| Formula | Symmetry | Theory | Remark | Result |
|---|---|---|---|---|
| SeS3 | P3121, no. 152 | PBE+D3(BJ) | doubtful | cell volume V (Z = 3) 283.0 Å³; volume per atom 23.58 Å³ |
| Pt6CrZr | P4/mmm, no. 123 | DFT-PBEsol | - | cell volume V 121.8 Å³; number of atoms in the cell 8 |
| IrRhGe4 | P4/mmm | SCAN | - | cell volume V (6 atoms) 100.3 Å³ |
| PuCrIn2O8 | Cmmm, no. 65 | r²SCAN+U | - | cell volume V 296.2 Å³; number of formula units Z 2 |
| Al2PbO4 | Ama2, no. 40 | vdW-DF3-opt2 | - | cell volume V 398.2 Å³; number of atoms in the cell 28 |
| AlPTe4 | I222 | rev-vdW-DF2 | - | cell volume V 387.5 Å³; number of atoms in the cell 12; volume per atom 32.29 Å³ |
| PI3 | P63, no. 173 | DFT (r2SCAN) | - | cell volume V (8 atoms) 349.6 Å³ |
| Pb3Ge3Si4 | Imm2, no. 44 | DFT-PBE | - | cell volume V 547.8 Å³; number of atoms in the cell 20 |